DFT results

- GaAl6P2As5 (R3m): PET-OMat-S (machine-learned potential) lowest optical phonon at the zone centre (negative if imaginary) 39.49 cm⁻¹
- Ti2IrNiCu2Al2 (P-4m2): PET-OMat-S (machine-learned potential) lowest optical phonon at the zone centre (negative if imaginary) 73.45 cm⁻¹
- Nb2W3 (R-3m): PET-OMAD-S (machine-learned potential) lowest optical phonon at the zone centre (negative if imaginary) 146.1 cm⁻¹
- In6NP4As (P3m1), at a pressure of 2 GPa: PET-OMat-S (machine-learned potential) lowest optical phonon at the zone centre (negative if imaginary) 28.88 cm⁻¹
- In4GaP3As2 (R3m), under uniaxial strain of -1.5% in the [11-20] direction: r²SCAN lowest optical phonon at the zone centre (negative if imaginary) 34.61 cm⁻¹
- HfSn3O8 (P-4m2), under uniaxial strain of -1% in the [001] direction: r²SCAN lowest optical phonon at the zone centre (negative if imaginary) 45.52 cm⁻¹, mean electronic relative permittivity 3.781, long-wavelength refractive index (mean over directions) 1.944, birefringence (extraordinary less ordinary index) 0.022
- CaLa2VO6 (R-3): GGA-PBEsol lowest optical phonon at the zone centre (negative if imaginary) 92.03 cm⁻¹
- scheelite-type SrMoO4 (I41/a), +4.5% biaxial strain in the (100) plane: r²SCAN lowest optical phonon at the zone centre (negative if imaginary) 89.80 cm⁻¹, mean electronic relative permittivity 3.345, long-wavelength refractive index (mean over directions) 1.829 [observed: unstrained SrMoO4 (I41/a): refractive index = 1.91 (at 589 nm)]
- Cd4SSe2Te (P-4m2): r²SCAN lowest optical phonon at the zone centre (negative if imaginary) 32.46 cm⁻¹
- tetragonal iron hemiboride, at a pressure of 8 GPa: SOGGA lowest optical phonon at the zone centre (negative if imaginary) 206.5 cm⁻¹
- MnCo2Sn (Fm-3m): HSE06 (remark: doubtful) lowest optical phonon at the zone centre (negative if imaginary) 152.4 cm⁻¹
- GaAlNP (P-4m2): GGA-PBEsol lowest optical phonon at the zone centre (negative if imaginary) 93.32 cm⁻¹
- AgTi4 (I4/mmm), +4.5% shear strain between [100] and [001]: HSE06 lowest optical phonon at the zone centre (negative if imaginary) 93.31 cm⁻¹
- TiIr4Al3 (I4/mmm): r²SCAN lowest optical phonon at the zone centre (negative if imaginary) 83.65 cm⁻¹
- WAs2 (C2/m), -1% biaxial strain in the (001) plane: GGA-PBEsol lowest optical phonon at the zone centre (negative if imaginary) 121.5 cm⁻¹
- Zr2VC3 (P-3m1): HSE06 lowest optical phonon at the zone centre (negative if imaginary) 132.4 cm⁻¹